Calculated properties

Q: What does rev-vdW-DF2 give for cubic GeBr$_{4}$ (I$\bar{4}$3m)?
A: The cell volume is 399.3 Å³ and the number of formula units Z is 2.